First-principles data

DFT-r2SCAN gives Np2O2Cl4F [#65] a nearest neighbours (Np–O) of 2.04 Å, a nearest neighbours (Np–F) of 2.30 Å and a nearest neighbours (Np–Cl) of 2.70 Å.